Calculated properties

HSE06+SOC gives holes in GeTe2 (I-42d) a 300 K Seebeck coefficient when doped to 1e+18 carriers per cubic centimeter of 375 μV/K, a 300 K Seebeck coefficient when doped to 1e+19 carriers per cubic centimeter of 194 μV/K, a 300 K Seebeck coefficient when doped to 1e+20 carriers per cubic centimeter of 81 μV/K and a 300 K Seebeck coefficient when doped to 1e+21 carriers per cubic centimeter of 38 μV/K. HSE06 gives negative charge carriers (e⁻) in zircon-type samarium orthoarsenate a 300 K Seebeck coefficient when doped to 1e+18 carriers per cubic centimeter of -392 μV/K, a 300 K Seebeck coefficient when doped to 1e+19 carriers per cubic centimeter of -202 μV/K and a 300 K Seebeck coefficient when doped to 1e+20 carriers per cubic centimeter of -63 μV/K. r²SCAN+SOC gives p-type conduction in moly disulfide (MoS2) (P63/mmc) a 300 K Seebeck coefficient when doped to 1e+18 carriers per cubic centimeter of 493 μV/K, a 300 K Seebeck coefficient when doped to 1e+19 carriers per cubic centimeter of 296 μV/K and a 300 K Seebeck coefficient when doped to 1e+21 carriers per cubic centimeter of 33 μV/K. r²SCAN+SOC gives negative charge carriers (e⁻) in Bi4GeTe7 (P-3m1) (remark: The undoped crystal's own electrons and holes change the coefficient by 10 μV/K or more up to 10¹⁹ per cm³ at 300 K, up to 10¹⁹ at 600 K and up to 10²⁰ at 900 K, and the second set's often at heavier doping and lower temperature too. Those values, of which some even have their sign reversed, hang on the gap, and on giving electrons and holes the same relaxation time. r2SCAN can close a real gap. HSE06 gives these bands a gap of 0.01 eV) a 300 K Seebeck coefficient when doped to 1e+18 carriers per cubic centimeter of -40 μV/K, a 300 K Seebeck coefficient when doped to 1e+19 carriers per cubic centimeter of -128 μV/K and a 300 K Seebeck coefficient when doped to 1e+20 carriers per cubic centimeter of -60 μV/K. HSE06+SOC gives p-type conduction in IrSbTe (P213) a 300 K Seebeck coefficient when doped to 1e+18 carriers per cubic centimeter of 542 μV/K, a 300 K Seebeck coefficient when doped to 1e+19 carriers per cubic centimeter of 348 μV/K, a 300 K Seebeck coefficient when doped to 1e+20 carriers per cubic centimeter of 179 μV/K and a 300 K Seebeck coefficient when doped to 1e+21 carriers per cubic centimeter of 67 μV/K. r²SCAN+SOC gives negative charge carriers (e⁻) in Ba4Mg(CN2)4F2 (P21/c) a 300 K Seebeck coefficient when doped to 1e+18 carriers per cubic centimeter of -613 μV/K, a 300 K Seebeck coefficient when doped to 1e+19 carriers per cubic centimeter of -415 μV/K, a 300 K Seebeck coefficient when doped to 1e+20 carriers per cubic centimeter of -223 μV/K and a 300 K Seebeck coefficient when doped to 1e+21 carriers per cubic centimeter of -75 μV/K. HSE06+SOC predicts that holes in NaGaH3BP2O10 (C2/c) (remark: The holes are so heavy that they may hop rather than move in bands, which the calculation assumes) has a 300 K Seebeck coefficient when doped to 1e+18 carriers per cubic centimeter of 780 μV/K, a 300 K Seebeck coefficient when doped to 1e+19 carriers per cubic centimeter of 581 μV/K, a 300 K Seebeck coefficient when doped to 1e+20 carriers per cubic centimeter of 383 μV/K and a 300 K Seebeck coefficient when doped to 1e+21 carriers per cubic centimeter of 189 μV/K. r²SCAN+SOC gives p-type conduction in AISe (AgInSe2) (Pna21) (remark: The undoped crystal's own electrons and holes change the coefficient by 10 μV/K or more up to 10¹⁸ per cm³ at 600 K and up to 10¹⁹ at 900 K, and the second set's often at heavier doping and lower temperature too. Those values, of which some even have their sign reversed, hang on the gap, and on giving electrons and holes the same relaxation time. r2SCAN usually makes a gap too narrow. HSE06 gives these bands a gap of 0.99 eV) a 300 K Seebeck coefficient when doped to 1e+18 carriers per cubic centimeter of 464 μV/K, a 300 K Seebeck coefficient when doped to 1e+19 carriers per cubic centimeter of 275 μV/K, a 300 K Seebeck coefficient when doped to 1e+20 carriers per cubic centimeter of 132 μV/K and a 300 K Seebeck coefficient when doped to 1e+21 carriers per cubic centimeter of 53 μV/K. r²SCAN+SOC gives negative charge carriers (e⁻) in Sr(OH)2·H2O (Pmc21) a 300 K Seebeck coefficient when doped to 1e+18 carriers per cubic centimeter of -405 μV/K, a 300 K Seebeck coefficient when doped to 1e+19 carriers per cubic centimeter of -214 μV/K and a 300 K Seebeck coefficient when doped to 1e+20 carriers per cubic centimeter of -69 μV/K. r²SCAN+SOC gives holes in CuAuIn2Se4 (I-42m) (remark: The undoped crystal's own electrons and holes change the coefficient by 10 μV/K or more up to 10¹⁹ per cm³ at 300 K, up to 10²⁰ at 600 K and up to 10²⁰ at 900 K, and the second set's often at heavier doping and lower temperature too. Those values, of which some even have their sign reversed, hang on the gap, and on giving electrons and holes the same relaxation time. r2SCAN usually makes a gap too narrow. HSE06 gives these bands a gap of 0.22 eV) a 300 K Seebeck coefficient when doped to 1e+18 carriers per cubic centimeter of -30 μV/K, a 300 K Seebeck coefficient when doped to 1e+19 carriers per cubic centimeter of 96 μV/K, a 300 K Seebeck coefficient when doped to 1e+20 carriers per cubic centimeter of 159 μV/K and a 300 K Seebeck coefficient when doped to 1e+21 carriers per cubic centimeter of 56 μV/K. HSE06+SOC predicts that electrons in Sr2CaAl2As4 (C2/m) has a 300 K Seebeck coefficient when doped to 1e+18 carriers per cubic centimeter of -395 μV/K, a 300 K Seebeck coefficient when doped to 1e+19 carriers per cubic centimeter of -207 μV/K and a 300 K Seebeck coefficient when doped to 1e+20 carriers per cubic centimeter of -72 μV/K. r²SCAN+SOC predicts that electrons in CaTiTeO6 (P-31c) has a 300 K Seebeck coefficient when doped to 1e+18 carriers per cubic centimeter of -573 μV/K, a 300 K Seebeck coefficient when doped to 1e+19 carriers per cubic centimeter of -376 μV/K, a 300 K Seebeck coefficient when doped to 1e+20 carriers per cubic centimeter of -192 μV/K and a 300 K Seebeck coefficient when doped to 1e+21 carriers per cubic centimeter of -48 μV/K. r²SCAN+SOC gives p-type conduction in SnNS (P21/c) a 300 K Seebeck coefficient when doped to 1e+18 carriers per cubic centimeter of 529 μV/K, a 300 K Seebeck coefficient when doped to 1e+19 carriers per cubic centimeter of 334 μV/K, a 300 K Seebeck coefficient when doped to 1e+20 carriers per cubic centimeter of 153 μV/K and a 300 K Seebeck coefficient when doped to 1e+21 carriers per cubic centimeter of 41 μV/K. HSE06+SOC gives p-type conduction in Sr2CuGaO3S (P4/nmm) a 300 K Seebeck coefficient when doped to 1e+18 carriers per cubic centimeter of 598 μV/K, a 300 K Seebeck coefficient when doped to 1e+19 carriers per cubic centimeter of 399 μV/K, a 300 K Seebeck coefficient when doped to 1e+20 carriers per cubic centimeter of 201 μV/K and a 300 K Seebeck coefficient when doped to 1e+21 carriers per cubic centimeter of 37 μV/K. r²SCAN+SOC predicts that electrons in Sc2(SeO3)2(SeO4) (P21/c) (remark: The electrons are so heavy that they may hop rather than move in bands, which the calculation assumes) has a 300 K Seebeck coefficient when doped to 1e+18 carriers per cubic centimeter of -688 μV/K, a 300 K Seebeck coefficient when doped to 1e+19 carriers per cubic centimeter of -490 μV/K, a 300 K Seebeck coefficient when doped to 1e+20 carriers per cubic centimeter of -294 μV/K and a 300 K Seebeck coefficient when doped to 1e+21 carriers per cubic centimeter of -112 μV/K. r²SCAN+SOC gives p-type conduction in DCPA (CaHPO4) (P1) (remark: The holes are so heavy that they may hop rather than move in bands, which the calculation assumes) a 300 K Seebeck coefficient when doped to 1e+18 carriers per cubic centimeter of 751 μV/K, a 300 K Seebeck coefficient when doped to 1e+19 carriers per cubic centimeter of 553 μV/K, a 300 K Seebeck coefficient when doped to 1e+20 carriers per cubic centimeter of 354 μV/K and a 300 K Seebeck coefficient when doped to 1e+21 carriers per cubic centimeter of 148 μV/K. r²SCAN+SOC gives p-type conduction in HfCu2P2 (P-3m1) (remark: The undoped crystal's own electrons and holes change the coefficient by 10 μV/K or more up to 10²¹ per cm³ at 300 K, up to 10²¹ at 600 K and up to 10²¹ at 900 K, and the second set's often at heavier doping and lower temperature too. Those values, of which some even have their sign reversed, hang on the overlap, and on giving electrons and holes the same relaxation time. r2SCAN can close a real gap) a 300 K Seebeck coefficient when doped to 1e+18 carriers per cubic centimeter of -3 μV/K, a 300 K Seebeck coefficient when doped to 1e+19 carriers per cubic centimeter of -3 μV/K, a 300 K Seebeck coefficient when doped to 1e+20 carriers per cubic centimeter of -3 μV/K and a 300 K Seebeck coefficient when doped to 1e+21 carriers per cubic centimeter of 4 μV/K. HSE06 gives electrons in BaTi5O11 (P21/c) a 300 K Seebeck coefficient when doped to 1e+18 carriers per cubic centimeter of -602 μV/K, a 300 K Seebeck coefficient when doped to 1e+19 carriers per cubic centimeter of -404 μV/K, a 300 K Seebeck coefficient when doped to 1e+20 carriers per cubic centimeter of -214 μV/K and a 300 K Seebeck coefficient when doped to 1e+21 carriers per cubic centimeter of -65 μV/K. HSE06+SOC gives negative charge carriers (e⁻) in Ba2Zn3As2O2 (I4/mmm) a 300 K Seebeck coefficient when doped to 1e+18 carriers per cubic centimeter of -356 μV/K, a 300 K Seebeck coefficient when doped to 1e+19 carriers per cubic centimeter of -176 μV/K and a 300 K Seebeck coefficient when doped to 1e+20 carriers per cubic centimeter of -60 μV/K. r²SCAN+SOC predicts that electrons in ilmenite-type TiSnO3 (R-3) (remark: The undoped crystal's own electrons and holes change the coefficient by 10 μV/K or more up to 10¹⁸ per cm³ at 900 K, and the second set's often at heavier doping and lower temperature too. Those values hang on the gap, and on giving electrons and holes the same relaxation time. r2SCAN usually makes a gap too narrow. HSE06 gives these bands a gap of 1.88 eV) has a 300 K Seebeck coefficient when doped to 1e+18 carriers per cubic centimeter of -744 μV/K, a 300 K Seebeck coefficient when doped to 1e+19 carriers per cubic centimeter of -545 μV/K, a 300 K Seebeck coefficient when doped to 1e+20 carriers per cubic centimeter of -347 μV/K and a 300 K Seebeck coefficient when doped to 1e+21 carriers per cubic centimeter of -150 μV/K. r²SCAN+SOC predicts that negative charge carriers (e⁻) in Mg4Nb2O9 (P-3c1) has a 300 K Seebeck coefficient when doped to 1e+18 carriers per cubic centimeter of -556 μV/K. HSE06+SOC gives electrons in Lu2MgGe2 (P4/mbm) a 300 K Seebeck coefficient when doped to 1e+18 carriers per cubic centimeter of 3 μV/K, a 300 K Seebeck coefficient when doped to 1e+19 carriers per cubic centimeter of 3 μV/K, a 300 K Seebeck coefficient when doped to 1e+20 carriers per cubic centimeter of 4 μV/K and a 300 K Seebeck coefficient when doped to 1e+21 carriers per cubic centimeter of 3 μV/K. r²SCAN+SOC gives electrons in Sr4Zn3F14 (P-62m) a 300 K Seebeck coefficient when doped to 1e+18 carriers per cubic centimeter of -422 μV/K, a 300 K Seebeck coefficient when doped to 1e+19 carriers per cubic centimeter of -230 μV/K and a 300 K Seebeck coefficient when doped to 1e+20 carriers per cubic centimeter of -78 μV/K. HSE06+SOC gives negative charge carriers (e⁻) in ditantalum pentoxide (Ta2O5) (Pmmn) a 300 K Seebeck coefficient when doped to 1e+18 carriers per cubic centimeter of -514 μV/K, a 300 K Seebeck coefficient when doped to 1e+19 carriers per cubic centimeter of -318 μV/K, a 300 K Seebeck coefficient when doped to 1e+20 carriers per cubic centimeter of -142 μV/K and a 300 K Seebeck coefficient when doped to 1e+21 carriers per cubic centimeter of -43 μV/K.